Simulation summary

monoclinic Ca2 Fe7 O12 (space group C2/m); r2SCAN+U (remark: the magnetic order is undecided); total spin moment per formula unit 0.00 μB
orthorhombic dithorium trisulfide (space group Pnma); SCAN; total magnetic moment per formula unit 0.00 μB
tetragonal Li1 N2 P1 (space group I-42d); DFT-r2SCAN; net moment 0.00 μB/formula unit
orthorhombic Ca7 Cu1 O16 Zn8 (space group Pmn21); DFT-PBEsol; magnetic moment per formula unit 0.00 μB
cubic Br6 Cs2 K1 Mo1 (space group Fm-3m); optPBE-vdW (remark: other calculations of this phase find no net moment); magnetic moment 3.0 μB/formula unit
monoclinic Ba2 O6 Ru1 Sn1 (space group C2/m); DFT-PBEsol (remark: another spin order may be lower); magnetic moment 1.81 μB/formula unit
tetragonal Ga2 Ge1 Se1 (space group I-42d); DFT-r2SCAN; net moment 0.00 μB/formula unit
orthorhombic tungsten triselenide (space group P212121); r2SCAN+rVV10; magnetic moment 0.00 μB per formula unit
orthorhombic Fe6 In2 Pb3 Sn1 (space group Imm2); optB86b-vdW (remark: not the ground state); total magnetic moment 12.46 μB/formula unit
BaPtH4 (space group C2/c); r2SCAN+rVV10; magnetic moment per formula unit 0.00 μB
trigonal Pt2 S3 Se3 V1 (space group P3m1); rVV10+SOC (remark: another spin order may be lower); magnetic moment 1.13 μB per formula unit
monoclinic Au5 V1 (space group P2/m); AM05 (remark: another spin order may be lower); net moment 2.79 μB/formula unit
monoclinic Al3 Co4 Lu4 (space group Pm); DFT-r2SCAN; total magnetic moment per formula unit 0.00 μB
cubic Mo1 Re2 V1 (space group Fm-3m); DFT-r2SCAN; total magnetization per formula unit 0.29 μB
orthorhombic Ba4 Cd3 Li2 P6 (space group Cmcm); DFT-r2SCAN; magnetic moment per formula unit 0.00 μB
monoclinic Fe2 H6 N2 S3 (space group Cm); DFT-r2SCAN; net moment per formula unit 0.00 μB
tetragonal Cd2 Mo2 Re6 Ti9 (space group I4/mmm); r2SCAN+rVV10; net moment per formula unit 0.00 μB
monoclinic C3 Si2 V1 (space group Cm); optB86b-vdW (remark: another spin order may be lower); total magnetic moment 0.88 μB per formula unit
D019 Co3Mo; AM05 (remark: other calculations of this phase find no net moment); total spin moment 0.59 μB/formula unit
monoclinic Hf1 Li2 Se3 (space group C2/m); DFT-r2SCAN; total spin moment 0.00 μB/formula unit
triclinic F3 Mo4 Nb3 S14 Sr3 (space group P1); DFT-r2SCAN; total magnetic moment per formula unit 0.00 μB
Sc2Mg2Ni (space group I4/mmm); DFT-r2SCAN; M_tot 0.00 μB per formula unit
orthorhombic Ca1 O6 Ru1 Sr1 Ti1 (space group Pmmm); DFT-PBE; M_tot 0.18 μB per formula unit
hexagonal Fe1 Rh3 Y2 (space group P63/mmc); DFT-r2SCAN; magnetic moment per formula unit 0.00 μB
trigonal Cu1 F6 Mg1 Na1 (space group P312); SCAN (remark: other calculations of this phase find no net moment); magnetic moment per formula unit 1.99 μB
tetragonal Bi2 Rh1 Y1 (space group I4/mmm); r2SCAN+rVV10; total spin moment 0.49 μB/formula unit
tetragonal Cr2 O4 Ti1 (space group I41/amd); r2SCAN+U; net magnetic moment 0.00 μB per formula unit
antiperovskite MgCo3C; DFT-PBEsol (remark: other calculations of this phase find no net moment); magnetic moment 0.97 μB per formula unit
trigonal Ir2 Mg2 Ti1 (space group P-3m1); DFT-r2SCAN; total magnetic moment per formula unit 0.00 μB
tetragonal Cd5 O1 S4 (space group I-4); DFT-r2SCAN; magnetic moment 0.00 μB per formula unit
MnCo2AuN (space group P4/mmm); DFT-HSE06; magnetic moment 7.49 μB/formula unit
Ba2P2S6 (space group P21/c); r2SCAN+rVV10; total spin moment per formula unit 0.00 μB